Computed values

We ran r2SCAN on Ti2ZnN MAX phase and found that its lowest principal value of ρ_e-ph at 300 K from the r2SCAN functional is 28.47 μΩ·cm.
When Ti3NbC4 (I4/mmm) is calculated with r2SCAN, the lowest principal value of ρ_e-ph at 300 K from the r2SCAN functional is 15.83 μΩ·cm, the ρ_max/ρ_min over crystal directions in r2SCAN is 1.04, the phonon-limited resistivity at 77 K from the Ziman formula (r2SCAN) is 0.89 μΩ·cm, the phonon-limited (1/ρ)(dρ/dT) at T = 300 K from r2SCAN is 0.503 % per K, the r2SCAN Drude scattering time τ at 300 K is 11.6 fs and the intraband plasma energy at the r2SCAN level is 5.11 eV.
When Sc2AlSi2 (P4/mbm) is calculated with r2SCAN, the lowest principal value of ρ_e-ph at 300 K from the r2SCAN functional is 23.84 μΩ·cm.
We ran r2SCAN on YAg (Pm-3m) and found that its lowest principal value of ρ_e-ph at 300 K from the r2SCAN functional is 18.25 μΩ·cm, its ρ_max/ρ_min over crystal directions in r2SCAN is 1.00, its phonon-limited resistivity at 77 K from the Ziman formula (r2SCAN) is 3.89 μΩ·cm, its phonon-limited (1/ρ)(dρ/dT) at T = 300 K from r2SCAN is 0.343 % per K, its r2SCAN Drude scattering time τ at 300 K is 10.4 fs and its intraband plasma energy at the r2SCAN level is 5.09 eV.